La2FePtO6 (#2) / r2SCAN+U / Fe–O nearest-neighbor distance 2.00 Å / Pt–O nearest-neighbor distance 2.02 Å / La–O nearest-neighbor distance 2.37 Å
LaY3As4 (#65) / r2SCAN+rVV10 / Y–As nearest-neighbor distance 2.90 Å / La–As nearest-neighbor distance 3.00 Å
FrGa3Cl8 (#12) / r2SCAN+rVV10 / Ga–Cl nearest-neighbor distance 2.17 Å / Fr–Cl nearest-neighbor distance 3.54 Å
Hf2NbFe5B2 (#127) / r2SCAN meta-GGA / Fe–B nearest-neighbor distance 2.10 Å / Nb–Fe nearest-neighbor distance 2.55 Å / Hf–B nearest-neighbor distance 2.56 Å
Zr2V3Al (#166) / r2SCAN meta-GGA / shortest V–V distance 2.59 Å / V–Al nearest-neighbor distance 2.70 Å / Zr–Al nearest-neighbor distance 3.05 Å
KTl2RuBr6 (#148) / r2SCAN+rVV10 / Ru–Br nearest-neighbor distance 2.51 Å / K–Br nearest-neighbor distance 3.16 Å / Tl–Br nearest-neighbor distance 3.34 Å
Tl3ScNp2Te6 (#12) / r2SCAN+rVV10 / Sc–Te nearest-neighbor distance 2.97 Å / Np–Te nearest-neighbor distance 3.14 Å / Tl–Te nearest-neighbor distance 3.40 Å
Ta2MoSi2 (#127) / r2SCAN meta-GGA / shortest Si–Si distance 2.41 Å / Mo–Si nearest-neighbor distance 2.57 Å / Ta–Si nearest-neighbor distance 2.57 Å
La7Pd2S2 (#44) / r2SCAN meta-GGA / La–Pd nearest-neighbor distance 2.93 Å / La–S nearest-neighbor distance 2.96 Å
Ni2Pt8Zn (#12) / r2SCAN meta-GGA / Ni–Pt nearest-neighbor distance 2.62 Å / Pt–Zn nearest-neighbor distance 2.68 Å
PbPd(IO3)4 (#1) / r2SCAN meta-GGA / I–O nearest-neighbor distance 1.80 Å / Pd–O nearest-neighbor distance 1.99 Å / Pb–O nearest-neighbor distance 2.56 Å
claudetite (As2O3) (P21/c) / r2SCAN+rVV10 / As–O nearest-neighbor distance 1.79 Å